DFT results

| Crystal | Space group | Functional | Result |
|---|---|---|---|
| Ac4N2SeTe2 | C2/m | r²SCAN+rVV10 | unit cell volume 540.7 Å³; number of atoms in the cell 18; volume per atom 30.04 Å³ |
| CuNiSb2 | P-3m1 | r²SCAN | unit-cell volume (Z = 1) 73.12 Å³ |
| Ni5Ti3 | Amm2 | MACE-MPA-0 (machine-learned potential) | cell volume V 201.9 Å³; number of formula units Z 2 |
| PtSSi | Pca21 | MS-B86bl | volume of the unit cell (12 atoms) 194.3 Å³; volume per atom 16.19 Å³ |